First-principles data

## tetragonal Pd₁₂GaSn₃ (P4/mmm)
r2SCAN meta-GGA results
imaginary part of the interband dielectric function at 3 eV: 12
imaginary part of the interband dielectric function at 5 eV: 5.3

## Nb₀.₅Zr₀.₅B₂ (P6/mmm), random mixed crystal
r2SCAN meta-GGA results
average Nb–B nearest-neighbor distance: 2.49 angstrom
average Zr–B nearest-neighbor distance: 2.50 angstrom

## hexagonal Sc₃Zr₃FeBi₂ (P-62m)
r2SCAN meta-GGA results
mean-field ordering temperature: 624 K
paramagnetic Curie–Weiss temperature: 624 K

## orthorhombic MnO₃Cl (Cmc2₁)
r2SCAN+rVV10 results
volume: 16.4 A^3/atom

## Y3Rh2Cu (P-3m1)
r2SCAN meta-GGA results
modulus of rigidity: 40 GPa
elastic modulus (E): 106 GPa

## Ag4ZrSe4 (I-42m)
r2SCAN meta-GGA results
D_calc: 5.92 g cm⁻³
energy relative to competing phases: 43 meV atom⁻¹
cohesive energy per atom: 3.60 eV per atom

## hexagonal Cs₉MgI₁₁ (P6₃)
r2SCAN meta-GGA results
volume: 58.7 A^3/atom

## Ir (111) in contact with bismite-type Bi₂O₃ (−101)
r2SCAN+rVV10 results
remark: this method failed a lab check: a work of adhesion's change between two substrates
W_sep: 1.15 J/m2
work of adhesion (capped at twice the metal surface energy): 1.15 J/m2
wetting angle θ: 127 degrees

## Se2S (P1)
r2SCAN+rVV10 shifted to the HSE06 gap results
index of refraction at 589 nm for light polarized perpendicular to the ab-plane: 2.45
n(589 nm) at 43° from the b axis: 2.81
RI at 589 nm (vibration direction 38° from a): 3.02

## hexagonal TaNiAs (P6₃/mmc)
MS-PBEl results
volume: 14.3 A^3/atom

## RuCoNi2Si8 (P4/mmm)
HSE06 hybrid DFT results
softest optical mode frequency at q = 0 (negative if unstable): 162.9 cm-1

## Li3Au3Zn2 (Immm)
r2SCAN meta-GGA results
ρλ along the worst axis: 14.7 ×10⁻¹⁶ Ω m²

## AlB2-type HoB₂
r2SCAN meta-GGA results
volume-normalized absorption cross section of a small nanosphere in water (400–700 nm): 17 μm²/μm³
volume-normalized absorption cross section of a small nanosphere in water (700–1350 nm): 15 μm²/μm³

## orthorhombic ordered In₀.₅Ga₀.₅N (Amm2), neutral vacant N site (Va(N)) (site 3 of 5), 32-atom supercell, referenced to the pure elements
r2SCAN meta-GGA results
ΔEf: 1.82 eV

## AgCoF6 (P-1), (12-1) surface, ending in 0.5 F (out of AgCoF2) over 0.5 F (out of 2 F), 0.5 F (out of 2 F), half a plane of AgCoF2, 1.5 F (out of 2 F), 1.5 F (out of 2 F), AgCoF1.5 (out of AgCoF2) and 2 F
r2SCAN+U+rVV10 results
change in distance of the outermost F atoms from the slab midplane on relaxation: -0.07 angstrom

## monoclinic Bi₆HfO₈(PO₄)₂ (C2)
r2SCAN meta-GGA results
remark: signs depend on the cell's orientation
linear electro-optic coefficient r43: 3.69 pm/V
linear electro-optic coefficient r32: 2.91 pm/V
linear electro-optic coefficient r61: 1.77 pm/V
linear electro-optic coefficient r22: 1.48 pm/V
linear electro-optic coefficient r52: -0.60 pm/V
linear electro-optic coefficient r41: 0.38 pm/V

## inverse perovskite Sr₃SnO, uniaxially strained by +0.8% along [001]
MACE-MPA-0+D3(BJ) (machine-learned potential) results
energy relative to the unstrained structure: 0.443 meV atom⁻¹
applied uniaxial stress (σ > 0 for tension): 0.663 GPa

## Li3IrH6 (Pnma), electrons
HSE06 + spin-orbit coupling results
Seebeck coefficient at 600 K and a carrier concentration of 1e+18 cm⁻³: -564 uV/K
Seebeck coefficient at 600 K and a carrier concentration of 1e+19 cm⁻³: -367 uV/K
Seebeck coefficient at 600 K and a carrier concentration of 1e+20 cm⁻³: -180 uV/K
Seebeck coefficient at 600 K and a carrier concentration of 1e+21 cm⁻³: -54 uV/K

## hexagonal Ca₅Rh₁₉P₁₂ (P-62m)
r2SCAN meta-GGA results
reflectivity for light of wavelength 450 nm: 48 %
reflectivity for light of wavelength 550 nm: 51 %
reflectivity for light of wavelength 633 nm: 53 %
reflectivity for light of wavelength 650 nm: 53 %

## monoclinic Rb₂PbSnBr₆ (P2₁/c)
HSE06 hybrid DFT results
calculated lowest direct bandgap: 2.18 eV
calculated electronic band gap Eg with SOC included: 1.52 eV
calculated lowest direct energy gap with spin–orbit effects: 1.52 eV

## NaAg2PO4 (I-42m)
r2SCAN shifted to the HSE06 gap results
long-wavelength limit of the optical refractive index n∞: 1.82
clamped-ion dielectric permittivity ε(∞): 3.31
index of refraction n for 589 nm light: 1.85
long-wavelength birefringence: 0.030
589 nm birefringence: 0.029
optical absorption edge at 1 μm⁻¹ (direct transitions only): 3.56 eV

## monoclinic KZnUN₃ (P2₁/m)
r2SCAN meta-GGA results
ΔEf: -0.82 eV per atom

## monoclinic SrSbO₂Cl (P2₁/m), (010) surface, 6.2 Å thick film
GGA-PBEsol results
valence band maximum below the vacuum level: 5.30 eV

## cubic Ru₄Zn₃NiP₄ (P-43m)
HSE06 hybrid DFT results
softest optical mode frequency at q = 0 (negative if unstable): 72.58 cm-1

## orthorhombic SmNiO₃, (010) surface, O termination above Ni and, on the other side, SmO termination above O
r2SCAN meta-GGA results
average surface energy: 1.87 J/m2
average of the principal surface stresses (mean of both faces, tension positive): 2.2 N/m

## tetragonal MgTaN₂ (I4₁/amd)
r2SCAN+rVV10 results
volume: 10.1 A^3/atom

## diamond (C), C–S defect pair (Cᵢ–S(C))
HSE06 hybrid DFT results
remark: the host may rearrange around S_C–C_i(-1)
Eb (EF at the CBM, positive means attraction): 5.48 eV

## Ba2AgTe (Cmcm)
r2SCAN+rVV10 results
volume: 40.2 A^3/atom

## rhombohedral ZrHgS₂ (R-3m)
GGA-PBEsol results
remark: doubtful: it relaxed to a cell whose proportions differ from the given one's by over 8%; without LO-TO splitting
highest Γ-point phonon frequency: 334 cm-1

## tetragonal MnRhAl₂ (I4/mmm), double counting: fixed, bands: r2scan, kelvin: 600, wavelength: 5000
r2SCAN+DMFT at 600 K with a fixed double counting, paramagnetic, from the conductivity under 0.5 eV results
DMFT plasma frequency from the optical conductivity below 0.5 eV: 3.79 eV

## Y2Mn2C3 (C2/m)
r2SCAN meta-GGA results
antiferromagnetic transition temperature: 598 K
mean-field ordering temperature: 890 K
magnon bandwidth W: 419 meV
maximum magnon velocity: 94 km/s

## cubic Mg₆In₂N (Fm-3m)
r2SCAN meta-GGA results
⟨V_Bader⟩(Mg): 7.8 Å3
⟨V_Bader⟩(In): 51.9 Å3
⟨V_Bader⟩(N): 21.5 Å3